{"compound": "Cs2ZrSe3 (cesium zirconium selenide)", "space_group": "Cmcm", "method": "r2SCAN+rVV10 and r2SCAN", "frequency of the strongest IR mode [1/cm]": 169, "intensity of the strongest infrared line [km/mol]": 702, "summed IR intensity ΣI_IR [km/mol]": 1169, "wavenumber of the highest-lying longitudinal polar phonon [1/cm]": 308}
{"compound": "strontium metasilicate (SrSiO3)", "space_group": "Pm-3m", "method": "r2SCAN", "frequency of the strongest IR mode [1/cm]": 342, "intensity of the strongest infrared line [km/mol]": 4162, "summed IR intensity ΣI_IR [km/mol]": 5174, "wavenumber of the highest-lying longitudinal polar phonon [1/cm]": 783}